Computed values

With r2SCAN+U, we obtain for ZnMnTeO6 (P-31c) (at 600 K) a frequency below which heat is carried in 100 nm grains (50%) of 91 cm-1 and a frequency below which heat is carried in 100 nm grains (90%) of 350 cm-1.
Calculations on a neutral missing Mo atom (v$_\text{Mo}$) (6-fold site) in Mo$_{10}$Si$_{5}$P (C2) (32-atom cell, chemical potentials of the pure elements) with WC (remark: doubtful: it includes the strain energy of another functional's geometry) yield a formation energy of 1.22 eV.
With HLE17, we obtain for Al substituting for Sn in Sr2CaSnTe4 (P2/m) (1 in 4) a net spin moment of the cell of 1 μB and a largest spin moment on one atom of 0.277 μB.
With r2SCAN meta-GGA, we obtain for C$_{10}$H$_{8}$N$_{2}$O$_{5}$ (Ima2) a r2SCAN gap without the coupling of 1.38 eV.